First-principles data

Y7ThN8 (P4332); DFT-r2SCAN; surface energy γ of the lowest-energy face in its most stable termination 1.13 J m⁻²; electron work function for the energetically most favorable surface orientation and termination 1.80 eV
La3CuO (Cmcm); DFT-r2SCAN; surface energy γ of the lowest-energy face in its most stable termination 0.66 J m⁻²; electron work function for the energetically most favorable surface orientation and termination 2.83 eV